Crystal, Symmetry, Functional, Charge-current spin polarization Pj [%]
CsInNpSe3, "P2_1/m, #11", r²SCAN+rVV10, 34